Calculated properties

Sr2Mg2P3 in C2/m, monoclinic
functional: r2SCAN
ΔE_f: -1.15 eV/atom

CaAuSi in P4/nmm, tetragonal
functional: HSE06
ΔE_f: -0.44 eV/atom

ZrIr in Pnma, orthorhombic
functional: r2SCAN
ΔE_f: -0.95 eV/atom

PtGeSeS2 in C2/m, monoclinic
functional: r2SCAN+rVV10
ΔE_f: -0.40 eV/atom

Ge3Te4 in R-3m, rhombohedral
functional: r2SCAN+rVV10
ΔE_f: -0.03 eV/atom

C10H3Br2Cl2IN2 in P1, triclinic
functional: r2SCAN+rVV10
ΔE_f: 0.10 eV/atom

YCoC2 in Cc, monoclinic
functional: r2SCAN
ΔE_f: -0.39 eV/atom

C10H5ClS3 in P-1, triclinic
functional: rVV10
ΔE_f: 0.00 eV/atom

K4CrBr6 in C2/c, monoclinic
functional: r2SCAN+U+rVV10
ΔE_f: -1.70 eV/atom

Fe2Co3PtNi2 in Pmm2, orthorhombic
functional: MACE-MPA-0 (machine-learned potential)
ΔE_f: -0.07 eV/atom

MgAgAu14 in P4/mmm
functional: r2SCAN+rVV10
ΔE_f: -0.11 eV/atom

SmPtSn in P-62m, hexagonal
functional: r2SCAN
ΔE_f: -1.17 eV/atom

CrAm2SbO7 in Imma, orthorhombic
functional: r2SCAN+U
ΔE_f: -2.68 eV/atom

LiLa(CN2)2 in P21/m, monoclinic
functional: HSE06
ΔE_f: -0.77 eV/atom

Au2Cu2SnBi in Cmmm, orthorhombic
functional: PBEsol
ΔE_f: -0.06 eV/atom

Y3C in Immm, orthorhombic
functional: rev-vdW-DF2
ΔE_f: -0.21 eV/atom

Bi2CdO4 in P42/mbc, tetragonal
functional: r2SCAN
ΔE_f: -1.24 eV/atom

YSi5 in P-3m1, trigonal
functional: r2SCAN
ΔE_f: -0.25 eV/atom

C6H4N3NaO3S in P21/c, monoclinic
functional: r2SCAN+rVV10
ΔE_f: -0.34 eV/atom

TlCuOsO5 in C2/c, monoclinic
functional: r2SCAN
ΔE_f: -0.93 eV/atom

Mn2O3 in Pbca
functional: r2SCAN+D4
ΔE_f: -2.14 eV/atom
measured: formation enthalpy = -958 kJ/mol (orthorhombic)

ordered In0.25Ga0.25Al0.5P in R3m, rhombohedral
functional: rSCAN
ΔE_f: -0.58 eV/atom

In2AlPAs2 in P3m1
functional: LDA
remark: doubtful: it includes the strain energy of another functional's geometry
ΔE_f: -0.28 eV/atom

AuS2Br in C2221, orthorhombic
functional: LDA
ΔE_f: -0.22 eV/atom

ordered PtSn0.5Ge0.5O in Pc, monoclinic, (1,1) superlattice
functional: HSE06
ΔE_f: -0.76 eV/atom

Cu2ZnF8 in P21/c, monoclinic
functional: r2SCAN
ΔE_f: -1.82 eV/atom

NaTaO2 in P63/mmc, hexagonal
functional: PBEsol
ΔE_f: -2.32 eV/atom

ZrTaSnS6 in P3m1, trigonal
functional: r2SCAN+D3(BJ)
ΔE_f: -1.21 eV/atom

Sr2TlInCl2Br4 in Pm, monoclinic
functional: WC
remark: doubtful: it includes the strain energy of another functional's geometry
ΔE_f: -1.75 eV/atom

La2Pd6As in C2/m, monoclinic
functional: r2SCAN
ΔE_f: -0.82 eV/atom

CaLaZnIn in F-43m, cubic
functional: r2SCAN
ΔE_f: -0.48 eV/atom

Gd6ZnSi2S14 in P3, trigonal
functional: r2SCAN
ΔE_f: -1.84 eV/atom